BaAl2Ge (No. 12); r2SCAN; unit cell volume: 4067 Å³; number of formula units Z: 40